DFT results

| Crystal | Symmetry | Theory | Result |
|---|---|---|---|
| PtPdSb₆ | C2/m | r²SCAN+rVV10 | conventional cell volume (Z = 4) 847.7 Å³; volume per atom 26.49 Å³ |
| TiLi₄O₄ | I222 | r²SCANh | unit cell volume (18 atoms) 188.3 Å³ |
| SnHg₄S₄Te | R3m | MACE-MPA-0 (machine-learned potential) | unit cell volume (hexagonal axes) 714.7 Å³; number of formula units Z 3; volume per atom 23.82 Å³ |
| vacancy-ordered double perovskite PtCs₂Br₆ | Fm3̄m | GGA-PBEsol | unit-cell volume (Z = 4) 1197 Å³ |
| GaBP₂ | P3m1 | GGA-PBEsol | unit cell volume 62.24 Å³; number of formula units Z 1 |
| Ga₄HgSb₄Te | Cm | GGA-PBEsol | unit cell volume (Z = 2) 594.8 Å³ |
| Sc₄Se₄S | C2/m | r²SCAN | unit-cell volume 388.8 Å³; number of atoms in the cell 18 |
| CrGeSe₃ | P2₁/m | r²SCAN+rVV10 | unit cell volume (Z = 2) 217.5 Å³ |
| BaCu2Si | R3m | r²SCAN | conventional cell volume (hexagonal axes) 259.4 Å³; number of atoms in the cell 12; volume per atom 21.62 Å³ |
| Ni₂TiHf | R3̄m | GGA-PBEsol | volume of the conventional unit cell (hexagonal axes, 12 atoms) 176.7 Å³ |
| In₅P₂AsSb₂ | R3m | PET-MAD-S 1.6 (machine-learned potential) | unit-cell volume (hexagonal axes) 892.4 Å³; number of formula units Z 3 |
| 6H-ZnS | P6₃mc | GGA-PBE | volume of the conventional unit cell 242.0 Å³; number of atoms in the cell 12; volume per atom 20.17 Å³ |
| VSe | Pnma | r²SCAN | unit cell volume 127.6 Å³; number of atoms in the cell 8 |
| V₆BaO₁₁ | P6₃/mmc | r²SCAN | cell volume 385.9 Å³; number of formula units Z 2 |
| cubic GaN | - | GGA-PBE | cell volume V 94.18 Å³; number of formula units Z 4 |
| Nb₃Se₂ | I4/mmm | vdW-DF3-opt2 | cell volume (10 atoms) 193.5 Å³; volume per atom 19.35 Å³ |
| L21 FeCo₂Ge | - | r²SCAN | unit-cell volume (Z = 4) 185.3 Å³ |
| InPd | P6₃/mmc | DFT-LDA | unit cell volume (4 atoms) 76.55 Å³ |
| CrVS₄ | P6̄m2 | rVV10 | volume of the unit cell (6 atoms) 103.5 Å³ |
| Pt₅Fe | P4/mmm | BEEF-vdW | unit-cell volume 92.32 Å³; number of atoms in the cell 6 |
| AcHBr2 | P63/mmc | r²SCAN+rVV10 | volume of the unit cell 221.8 Å³; number of atoms in the cell 8; volume per atom 27.73 Å³ |
| AlGaPSb | P3m1 | DFT-LDA | cell volume 95.13 Å³; number of atoms in the cell 4 |
| half-Heusler RuNbSb | - | GGA-PBEsol | unit-cell volume 230.0 Å³; number of formula units Z 4 |
| LiAsO₃ | R3c | HSE | conventional cell volume (hexagonal axes, Z = 6) 252.3 Å³ |